DFT results

We ran r2SCAN+rVV10 on Zn3Te4 (space group C2/c, monoclinic) and found that its cell volume (Z = 4) is 825.7 Å³.
We ran r2SCAN+rVV10 on CuCdSbSe3 (space group Cc, monoclinic) and found that its unit cell volume (24 atoms) is 592.3 Å³.
When LiAg3Sr4As4 (space group I-42m, tetragonal) is calculated with r²SCAN, the volume of the unit cell is 583.3 Å³ and the number of formula units Z is 2.
We ran r²SCAN on RbMgBi (space group P4/nmm, tetragonal) and found that its cell volume V is 216.0 Å³ and its number of atoms in the cell is 6.
When Sr4Nb5O15 (space group C2/m, monoclinic) is calculated with r²SCAN, the unit cell volume is 642.7 Å³ and the number of atoms in the cell is 48.
We ran r2SCAN+rVV10 on Tl3AsSe3 (space group R3m, rhombohedral) and found that its cell volume V (hexagonal axes, Z = 3) is 624.5 Å³ and its volume per atom is 29.74 Å³.
When TaCrGe (space group P-62m) is calculated with PBEsol, the conventional cell volume (9 atoms) is 128.1 Å³.
When Y4Au3Ge (space group Pmm2, orthorhombic) is calculated with r²SCAN, the unit cell volume (8 atoms) is 190.5 Å³ and the volume per atom is 23.81 Å³.